{"formula": "Ag₃(O₂)F₂", "sg": "C2/m", "xc": "r2SCAN meta-GGA", "magnetisation [T]": 0.12, "spin polarisation at Fermi level [%]": -88}
{"formula": "Y₁₀Ga₃Sb₃", "sg": "P-62m", "xc": "r2SCAN meta-GGA", "magnetisation [T]": 0.027, "spin polarisation at Fermi level [%]": -16}
{"formula": "Tl₂CeBr₅", "sg": "Pnma", "xc": "r²SCAN+U", "magnetisation [T]": 0.044}
{"formula": "Np2PuF11", "sg": "Ibam", "xc": "r²SCAN+U", "magnetisation [T]": 0.52}
{"formula": "CaZnCoF₆", "sg": "P-31c", "xc": "r²SCAN+U", "magnetisation [T]": 0.30}
{"formula": "Y₄AlSb", "sg": "F-43m", "xc": "r2SCAN meta-GGA", "magnetisation [T]": 0.044, "spin polarisation at Fermi level [%]": -14}
{"formula": "Cs₂EuBr₂Cl₂", "sg": "I4/mmm", "xc": "r²SCAN+rVV10", "magnetisation [T]": 0.29}
{"formula": "V₂MoFe", "sg": "P4/mmm", "xc": "r2SCAN meta-GGA", "magnetisation [T]": 0.14, "spin polarisation at Fermi level [%]": 20}
{"formula": "Sc₆AlBi₂", "sg": "P-62m", "xc": "r2SCAN meta-GGA", "magnetisation [T]": 0.30, "spin polarisation at Fermi level [%]": -56}
{"formula": "Y6Co2Al", "sg": "Immm", "xc": "r2SCAN meta-GGA", "magnetisation [T]": 0.017, "spin polarisation at Fermi level [%]": -11}
{"formula": "Tl3PuCl6", "sg": "P21/c", "xc": "r²SCAN+rVV10", "magnetisation [T]": 0.19}
{"formula": "InVI₄", "sg": "C2/m", "xc": "r²SCAN+U+rVV10", "magnetisation [T]": 0.13, "spin polarisation at Fermi level [%]": -11}
{"formula": "Ca3PuN4", "sg": "C2/m", "xc": "r2SCAN meta-GGA", "magnetisation [T]": 0.10}
{"formula": "Ti3FeCo2", "sg": "P4/mmm", "xc": "r2SCAN meta-GGA", "magnetisation [T]": 0.27, "spin polarisation at Fermi level [%]": 61}
{"formula": "Ce₄ZnSe₃", "sg": "Pm-3m", "xc": "r²SCAN+rVV10", "magnetisation [T]": 0.12}
{"formula": "GaCrVO₆", "sg": "P4₂nm", "xc": "r²SCAN+U", "magnetisation [T]": 0.27}
{"formula": "K₆EuBr₈", "sg": "Fm-3m", "xc": "r²SCAN+rVV10", "magnetisation [T]": 0.15}
{"formula": "NbMnSn4", "sg": "P6222", "xc": "r2SCAN meta-GGA", "magnetisation [T]": 0.30, "spin polarisation at Fermi level [%]": -14}
{"formula": "Ca3FeCl8", "sg": "C222", "xc": "r²SCAN+U+rVV10", "magnetisation [T]": 0.14}
{"formula": "Fe₂Pd₉In", "sg": "P4/mmm", "xc": "r2SCAN meta-GGA", "magnetisation [T]": 0.58, "spin polarisation at Fermi level [%]": -36}
{"formula": "CuZnFe4O8", "sg": "R3m", "xc": "r²SCAN+U", "magnetisation [T]": 0.86, "experiment": "Cu0.5Zn0.5Fe2O4 (alloy, Fd-3m): saturation moment per atom 0.671 μB"}
{"formula": "NaCu₂HgF₈", "sg": "I422", "xc": "r2SCAN meta-GGA", "magnetisation [T]": 0.078, "spin polarisation at Fermi level [%]": 100}
{"formula": "CaNiMnO(PO₄)₂", "sg": "Pnma", "xc": "r²SCAN+U", "magnetisation [T]": 0.072}
{"formula": "potassium tetrafluorocuprate(II)", "sg": "I4/mmm", "xc": "r2SCAN meta-GGA", "magnetisation [T]": 0.11, "spin polarisation at Fermi level [%]": -100}